{"compound": "YZr2Rh4Zn", "space_group": "R-3m", "method": "LDA", "DOS near E_F (about ±0.2 eV) [states/eV per atom]": 0.728}
{"compound": "CrHf5Sb2", "space_group": "I4/mcm, #140", "method": "r²SCAN", "site magnetic moment (max.) [μ_B]": 2.36, "magnetization [T]": 0.00, "magnitude of the spin polarisation of the Fermi-level density of states [%]": 0.00, "energy advantage of parallel spin alignment over the best alternative arrangement [meV per magnetic atom]": -43}
{"compound": "UFr3Cl6", "space_group": "P21/c, #14", "method": "r²SCAN+U", "volume [Å^3/atom]": 42.3}
{"compound": "GaZn3Ni3", "space_group": "R-3m, #166", "method": "r²SCAN", "enthalpy of formation [eV/atom]": -0.25}